At the r2SCAN meta-GGA level, ordered Ge₀.₇₅Si₀.₂₅O₂ (space group P3₂21) shows a slope of Eg versus pressure of 44.8 meV/GPa, a theoretical dE_g/d ln V of -1.86 eV, a theoretical derivative of the smallest direct gap with respect to ln V of -1.70 eV and an inverse volume compressibility of 41.5 GPa.